First-principles data

Task: estimate the HSE06+D3 result for indium selenide bromide in R3m, No. 160.
Answer: cell volume (hexagonal axes, Z = 3) 244.5 Å³ and volume per atom 27.17 Å³

Q: What does PBE give for BiLiCs2 in Cmcm, No. 63?
A: The unit cell volume (16 atoms) is 753.1 Å³.

Q: What does PET-MAD-S 1.6 (machine-learned potential) give for Au3In4Bi3 in P3m1?
A: The volume of the unit cell is 268.5 Å³, the number of atoms in the cell is 10 and the volume per atom is 26.85 Å³.

Q: What does r2SCAN give for Be4CoB in R3m, No. 160?
A: The conventional cell volume (hexagonal axes) is 131.4 Å³, the number of atoms in the cell is 18 and the volume per atom is 7.300 Å³.